Computed values

- triclinic C$_{2}$H$_{5}$KN$_{3}$O$_{3}$PS$_{2}$ (space group P$\bar{1}$): r2SCAN+rVV10 n(S 3p) per atom summed over filled states 4.6, band center ε_3p − E$_{VBM}$ of occupied S states -1.35 eV
- monoclinic Ca$_{2}$ScWO$_{6}$ (space group P2$_{1}$/c): r2SCAN+U n(Sc 3d) per atom summed over filled states 1.2, band center ε_3d − E$_{VBM}$ of occupied Sc states -4.92 eV, n(W 5d) per atom summed over filled states 3.2, band center ε_5d − E$_{VBM}$ of occupied W states -5.60 eV, n(O 2p) per atom summed over filled states 5.1, band center ε_2p − E$_{VBM}$ of occupied O states -4.43 eV
- tetragonal CePaN$_{2}$Se (space group I4mm): r2SCAN meta-GGA n(Pa 5f) per atom summed over filled states 1.5, occupied Pa 5f band center relative to the Fermi level -3.12 eV, n(N 2p) per atom summed over filled states 3.7, occupied N 2p band center relative to the Fermi level -3.84 eV, n(Se 4p) per atom summed over filled states 4.6, occupied Se 4p band center relative to the Fermi level -3.43 eV
- orthorhombic Ba$_{2}$AuSi$_{3}$ (space group Fddd): r2SCAN meta-GGA n(Ba 5p) per atom summed over filled states 6.0, occupied Ba 5p band center relative to the Fermi level -13.61 eV, n(Au 5d) per atom summed over filled states 9.7, occupied Au 5d band center relative to the Fermi level -5.02 eV, n(Si 3p) per atom summed over filled states 3.4, occupied Si 3p band center relative to the Fermi level -2.76 eV
- triclinic Cr$_{2}$TcAsO$_{6}$ (space group P1): r2SCAN+U n(Cr 3d) per atom summed over filled states 4.2, band center ε_3d − E$_{VBM}$ of occupied Cr states -2.94 eV, n(Tc 4d) per atom summed over filled states 4.9, band center ε_4d − E$_{VBM}$ of occupied Tc states -3.93 eV, n(As 4s) per atom summed over filled states 1.5, band center ε_4s − E$_{VBM}$ of occupied As states -8.65 eV
- BaCuSnSb (space group Cmcm): r2SCAN+rVV10 n(Ba 5p) per atom summed over filled states 6.0, occupied Ba 5p band center relative to the Fermi level -13.71 eV, n(Cu 3d) per atom summed over filled states 9.8, occupied Cu 3d band center relative to the Fermi level -3.23 eV, n(Sn 5s) per atom summed over filled states 1.6, occupied Sn 5s band center relative to the Fermi level -7.15 eV
- hexagonal CuGa (space group P6/mmm): r2SCAN meta-GGA n(Cu 3d) per atom summed over filled states 9.7, occupied Cu 3d band center relative to the Fermi level -3.91 eV, n(Ga 4s) per atom summed over filled states 1.3, occupied Ga 4s band center relative to the Fermi level -6.56 eV, n(Ga 4p) per atom summed over filled states 2.3, occupied Ga 4p band center relative to the Fermi level -3.73 eV
- tetragonal ScIr$_{4}$Zn$_{8}$ (space group I4/mmm): r2SCAN meta-GGA n(Sc 3d) per atom summed over filled states 1.9, occupied Sc 3d band center relative to the Fermi level -2.41 eV, n(Ir 5d) per atom summed over filled states 8.5, occupied Ir 5d band center relative to the Fermi level -2.83 eV, n(Zn 3d) per atom summed over filled states 10, occupied Zn 3d band center relative to the Fermi level -7.46 eV